Calculated properties

* CoRh₂Ge₄ in C2/m: r²SCAN C44 69.4 GPa, C55 71.9 GPa, C66 76.4 GPa, C15 -26.0 GPa, C25 -14.7 GPa, C35 18.8 GPa